First-principles data

| Crystal | Space group | Functional | Remark | Lowest zone-centre optic mode frequency (negative when imaginary) [1/cm] |
|---|---|---|---|---|
| InFeBa₂O₆ | Fm-3m, #225 | DFT (r2SCAN) | not the ground state | 127.0 |